| Compound | Symmetry | Theory | States at the Fermi level [per eV per atom] |
|---|---|---|---|
| intermetallic V2FeNi | P4/mmm | r²SCAN | 1.01 |
| CrPt12Ga3 | P4/mmm | r²SCAN | 0.90 |
| intermetallic Sc2ZrNi3Al3 | Amm2 | r²SCAN | 0.62 |
| copper gold germanide (CuAu8Ge2) | C2/m | r²SCAN | 0.31 |
| cobalt zinc boride (Co2Zn2B) | P4/mbm | r²SCAN | 0.11 |
| MnAmI6 | C2/m | r²SCAN+U+rVV10 | 0.38 |
| intermetallic Y2Rh5Zn2In | P4/mbm | r²SCAN | 0.56 |
| hafnium tantalum carbide (HfTa3C2) | P-3m1 | r²SCAN | 0.38 |
| intermetallic Y2RuZn4 | P4/nmm | r²SCAN | 0.13 |
| RbCe2Se3 | P63/mmc | r²SCAN+rVV10 | 0.40 |
| intermetallic Ag4Zn5Al2 | P2/m | r²SCAN | 0.22 |
| intermetallic NbSnBi | Fddd | r²SCAN | 0.39 |